DFT results

Formula; Space group; Functional; Result
cubic CsCdBr3; -; SevenNet-0 (machine-learned potential); "cell volume V 177.2 Å³; number of formula units Z 1; volume per atom 35.44 Å³"
orthorhombic HfZrAl6; Cmcm; r²SCAN; cell volume V (32 atoms) 544.3 Å³